Calculated properties

1. NpIr2Si2 (P4/nmm), 237Np Mössbauer spectrum: r2SCAN δ$_{IS}$ (Np, rel. to NpAl$_{2}$) 13 mm/s
2. K2NpTa3O12 (R-3m), 237Np Mössbauer spectrum: r2SCAN δ$_{IS}$ (Np, rel. to NpAl$_{2}$) -83 mm/s, electric quadrupole interaction parameter eQV_zz for neptunium 0.81 mm/s, neptunium electric field gradient (V$_{zz}$) 0.41 ×10²¹ V/m², Np-site field-gradient asymmetry parameter 0.00